Simulation summary

* TiAl-ended Ti3AlN(001) (antiperovskite type)/TiAl(101) interface: r²SCAN+rVV10 ideal work of separation 3.10 J m-2, W_ad (capped at 2γ_metal) 3.10 J m-2, contact angle 59 deg, interlayer distance at the interface 2.33 angstrom
* Mg2Sn(111) (Fm-3m)/HfS2(0001) (P-3m1) stack: r²SCAN+rVV10 ideal work of separation 0.589 J m-2, shortest interfacial contact distance 2.51 angstrom, interface dipole -1.73 eV